Simulation summary

Q: What does rev-vdW-DF2 give for PtSnV2Se8 (space group P3m1)?
A: The volume of the conventional unit cell is 265.0 Å³, the number of formula units Z is 1 and the volume per atom is 22.08 Å³.

Q: What does DFT (r2SCAN) give for AcAsO (space group Cmcm)?
A: The unit cell volume is 266.3 Å³ and the number of atoms in the cell is 12.

Task: estimate the rev-vdW-DF2 result for SnSi2O6 (space group C2).
Answer: conventional cell volume (18 atoms) 247.8 Å³ and volume per atom 13.77 Å³

Task: estimate the DFT (r2SCAN) result for Fe2RuGaC (space group P4/mmm).
Answer: conventional cell volume (5 atoms) 58.85 Å³ and volume per atom 11.77 Å³

Q: What does DFT (r2SCAN) give for La2S3 (space group Pnma)?
A: The unit cell volume (20 atoms) is 505.4 Å³ and the volume per atom is 25.27 Å³.

Q: What does rSCAN give for SbAlAs2 (space group P3m1)?
A: The volume of the conventional unit cell is 117.0 Å³ and the number of formula units Z is 1.

Q: What does DFT (PBE) give for CaMnO3 (space group I4/mcm)?
A: The unit cell volume (20 atoms) is 210.7 Å³ and the volume per atom is 10.54 Å³.

Task: estimate the DFT (r2SCAN) result for RbNaO (space group P4/nmm).
Answer: cell volume 106.6 Å³ and number of atoms in the cell 6

Task: estimate the HSE06+D3(BJ) result for InGaTe2 (space group P3m1).
Answer: conventional cell volume (8 atoms) 248.7 Å³

Task: estimate the DFT (r2SCAN) result for YbRuGe (space group P4/nmm).
Answer: unit cell volume 118.8 Å³ and number of atoms in the cell 6

Q: What does DFT (r2SCAN) give for CuSn2 (space group I4/mcm)?
A: The volume of the conventional unit cell is 250.0 Å³ and the number of atoms in the cell is 12.

Q: What does r²SCAN+rVV10 give for Rb3MgPa3S8 (space group R-3m)?
A: The cell volume (hexagonal axes) is 1288 Å³ and the number of formula units Z is 3.

Q: What does OFR2 give for Nb4AlC3 (space group P63/mmc)?
A: The unit cell volume is 206.4 Å³, the number of formula units Z is 2 and the volume per atom is 12.90 Å³.

Q: What does DFT (r2SCAN) give for Cu2HfTeSeS (space group C2/m)?
A: The unit cell volume is 548.9 Å³ and the number of formula units Z is 4.

Task: estimate the DFT (r2SCAN) result for Ca2MgZn2 (space group P4/mbm).
Answer: volume of the conventional unit cell 253.5 Å³ and number of formula units Z 2

Q: What does DFT (PBEsol) give for Ga5N2PAs2 (space group R3m)?
A: The unit cell volume (hexagonal axes, Z = 3) is 520.5 Å³.

Q: What does DFT (r2SCAN) give for Tb2MgPd2 (space group P4/mbm)?
A: The cell volume V is 222.0 Å³ and the number of formula units Z is 2.

Q: What does DFT (PBEsol) give for BaSrPb2O6 (space group P4/mmm)?
A: The volume of the unit cell (10 atoms) is 154.4 Å³ and the volume per atom is 15.44 Å³.

Q: What does DFT (PBEsol) give for TaN (space group P63/mmc)?
A: The conventional cell volume (Z = 2) is 42.48 Å³ and the volume per atom is 10.62 Å³.

Task: estimate the DFT (PBEsol) result for In2Te5 (space group I4/m).
Answer: conventional cell volume (Z = 2) 464.9 Å³ and volume per atom 33.21 Å³

Task: estimate the DFT (r2SCAN) result for Gd2MgO4 (space group Pbam).
Answer: conventional cell volume 179.6 Å³ and number of atoms in the cell 14

Task: estimate the DFT (r2SCAN) result for Ti6Co7Ga16 (space group I4/mmm).
Answer: unit cell volume 801.0 Å³ and number of formula units Z 2

Q: What does r²SCAN+rVV10 give for Cs2ZnGeCl6 (space group R3m)?
A: The unit cell volume (hexagonal axes, 30 atoms) is 997.8 Å³.

Q: What does DFT (PBEsol) give for SrYAgSeTe2 (space group Cmcm)?
A: The unit cell volume is 662.1 Å³ and the number of atoms in the cell is 24.

Q: What does r²SCAN+rVV10 give for PtPTe (space group Pbcn)?
A: The cell volume V (24 atoms) is 546.5 Å³.

Q: What does DFT (r2SCAN) give for Ag2Ga2Se3S (space group C2)?
A: The volume of the conventional unit cell (16 atoms) is 382.2 Å³ and the volume per atom is 23.89 Å³.

Q: What does GFN1-xTB (tight binding) give for SnSi2 (space group Imm2)?
A: The unit cell volume is 300.1 Å³ and the number of atoms in the cell is 12.

Q: What does DFT (r2SCAN) give for Sc2Rh3Ir (space group P63/mmc)?
A: The cell volume (Z = 2) is 194.5 Å³.

Q: What does r²SCAN+rVV10 give for SiTeS (space group P21/c)?
A: The unit cell volume (12 atoms) is 350.2 Å³ and the volume per atom is 29.18 Å³.

Q: What does SevenNet-l3i5 (machine-learned potential) give for BaNi2As2 (space group C2/m)?
A: The cell volume is 205.9 Å³, the number of formula units Z is 2 and the volume per atom is 20.59 Å³.

Q: What does DFT (PBEsol) give for hydrophilite (CaCl2)?
A: The unit cell volume is 163.9 Å³, the number of formula units Z is 2 and the volume per atom is 27.32 Å³.

Q: What does DFT (r2SCAN) give for Mn (space group Cmcm)?
A: The unit-cell volume (4 atoms) is 58.72 Å³.